* NiAlO(AsO$_{4}$) (No. 15), start: r²SCAN: G0W0 from r²SCAN E$_{g}$ (G0W0/r2SCAN) 4.98 eV, minimum spin-conserving direct band gap (r2SCAN+G0W0) 4.98 eV, splitting between majority- and minority-spin conduction band minima in r²SCAN-based G0W0 0.00 eV, energy separation between the spin-up and spin-down valence band maxima in single-shot GW starting from r2SCAN 0.00 eV